With r2SCAN, we obtain for Sc3Pt2Zn9 [Immm] a mean atomic volume of 16.0 Å^3/atom.